DFT results

* InGa3 (Cmcm): r2SCAN+rVV10 volume of the unit cell 320.3 Å³, number of formula units Z 4
* Cu3Hf2 (I4/mmm, no. 139): DFT-r2SCAN cell volume 155.8 Å³, number of formula units Z 2, volume per atom 15.58 Å³
* TiZnF6 (R-3, no. 148): r2SCAN+D3(BJ)-ATM unit cell volume (hexagonal axes, 24 atoms) 300.2 Å³
* AgNaH2O2 (Pm, no. 6): DFT-PBE unit cell volume 69.12 Å³, number of formula units Z 1, volume per atom 11.52 Å³
* Sn2KCsI6 (R3, no. 146): r2SCAN+rVV10 unit cell volume (hexagonal axes) 1362 Å³, number of formula units Z 3
* IrRhBa2N2 (P42/mnm, no. 136): r2SCAN+rVV10 unit-cell volume (Z = 2) 245.3 Å³
* Y2LaGe6 (Imma, no. 74): DFT-r2SCAN volume of the unit cell (36 atoms) 798.5 Å³
* Al2Au2ScK (Cm, no. 8): PET-OMat-S (machine-learned potential) unit-cell volume (Z = 2) 267.2 Å³
* Zn2AuCa2 (Immm, no. 71): N12 unit cell volume (Z = 2) 222.5 Å³
* SrNi5As3 (Cmcm): DFT-r2SCAN conventional cell volume (36 atoms) 536.8 Å³, volume per atom 14.91 Å³
* AlInSb2 (P-4m2, no. 115): DFT-PBEsol conventional cell volume 127.3 Å³, number of formula units Z 1
* NbV2TiO8 (Immm, no. 71): SevenNet-0 (machine-learned potential) cell volume V (24 atoms) 264.6 Å³
* TlSbSe2 (P21/m): r2SCAN+rVV10 unit-cell volume 224.8 Å³, number of atoms in the cell 8
* α-MoSi2 (I4/mmm, no. 139): DFT-PBE unit-cell volume 81.68 Å³, number of atoms in the cell 6, volume per atom 13.61 Å³
* Ba2MgPoO6 (Fm-3m): DFT-r2SCAN cell volume V 570.8 Å³, number of formula units Z 4
* BeSiO3 (Ibam, no. 72): DFT-r2SCAN volume of the conventional unit cell 420.8 Å³, number of atoms in the cell 40
* hexagonal CdSe: Stillinger-Weber (force field) volume of the unit cell 110.7 Å³, number of atoms in the cell 4
* Ti2NaCAs (P4mm, no. 99): MACE-MPA-0 (machine-learned potential) unit cell volume 99.50 Å³, number of atoms in the cell 5
* NiSi2 (Cmce, no. 64): DFT-r2SCAN cell volume 303.1 Å³, number of atoms in the cell 24
* MgHfPdIn (F-43m): DFT-r2SCAN unit-cell volume (Z = 4) 303.9 Å³
* GaPdHf2 (Fm-3m, no. 225): PET-MAD-S 1.6 (machine-learned potential) unit cell volume 284.3 Å³, number of atoms in the cell 16
* GaMnV (I4mm, no. 107): DFT-r2SCAN unit cell volume 75.14 Å³, number of atoms in the cell 6
* K2C3O4F6 (Pnnm): PBE0 unit cell volume (30 atoms) 465.3 Å³
* Ti4Fe6O15 (P-1, no. 2): r2SCAN+U unit cell volume 526.5 Å³, number of formula units Z 2, volume per atom 10.53 Å³